{"formula": "Mg4AgAl", "sg": "I422", "xc": "r2SCAN meta-GGA", "absorption of a small sphere in water (400 to 700 nm) [μm²/μm³]": 9.7, "absorption of a small sphere in water (700 to 1350 nm) [μm²/μm³]": 1.9}
{"formula": "Ca8NiAu2", "sg": "C2/m, no. 12", "xc": "r2SCAN meta-GGA", "absorption of a small sphere in water (400 to 700 nm) [μm²/μm³]": 54, "absorption of a small sphere in water (700 to 1350 nm) [μm²/μm³]": 6.4}
{"formula": "MgZr4C2Bi", "sg": "P-6m2, no. 187", "xc": "r2SCAN meta-GGA", "absorption of a small sphere in water (400 to 700 nm) [μm²/μm³]": 19, "absorption of a small sphere in water (700 to 1350 nm) [μm²/μm³]": 6.0}
{"formula": "Li8Pr7Ge10", "sg": "Cmmm, no. 65", "xc": "r2SCAN meta-GGA", "absorption of a small sphere in water (400 to 700 nm) [μm²/μm³]": 13, "absorption of a small sphere in water (700 to 1350 nm) [μm²/μm³]": 5.6}